Calculated properties

Calculations on HfRhPtZn (space group I-4m2) with HSE06 yield a unit-cell volume (Z = 2) of 124.7 Å³ and a volume per atom of 15.59 Å³.